* Al1 Ga3 N4 in #8: GFN1-xTB (tight binding) conventional cell volume 204.8 Å³, number of atoms in the cell 16